Simulation summary

[r2SCAN+U] RbMnF4 (P4/mbm): D_calc = 3.68 g/cm³
[r²SCAN] Mg5In (P-3m1): D_calc = 2.84 g/cm³, energy above the convex hull of competing phases = 57 meV per atom, cohesive energy Ec = 1.84 eV per atom, density of states at the Fermi level = 0.40 per eV per atom
[a learned potential, quasi-harmonic to first order, on a structure that the potential relaxed and DFT didn't] HoIn9 (Cmmm): MLIP-predicted CLTE at T = 300 K, averaged over the three axes = 26.2 ppm/°C, MLIP-predicted mode-averaged Gruneisen parameter at T = 300 K = 2.34, thermal pressure coefficient αK_T at 300 K (MLIP) = 3.84 MPa/K, MLIP-predicted coefficient of thermal expansion αa at 300 K = 39.4 ppm/°C, b-axis CTE at 300 K (ML potential) = 19.3 ppm/°C, axial thermal expansivity (1/c)(dc/dT) at 300 K from an ML potential = 19.9 ppm/°C
[PBE] Re2Os5B4 (R3m): magnetic moment per atom = 0.00 μ_B/atom